Computed values

Crystal  Space group  Method  Remark  Conventional cell volume (8 atoms) [Å³]
CrMnPt4Al2  P4/mmm  SevenNet-l3i5 (machine-learned potential)  not the ground state  117.6